First-principles data

hawleyite (CdS), uniaxial [110] strain of -2% | SOGGA11-X | theoretical lowest direct bandgap: 3.831 eV [experiment: unstrained CdS (sphalerite, F-43m): band gap 2.42 eV (298 K)]
InAu2AsS4 (P1), at 2 GPa | HISS | theoretical lowest direct bandgap: 1.815 eV
BaCa2NP (P4/mmm), at 3 GPa | hybrid DFT (HSE06) | theoretical lowest direct bandgap: 0.456 eV
Cd6S3Se2Te (R3m) | hybrid DFT (HSE06) | theoretical lowest direct bandgap: 0.786 eV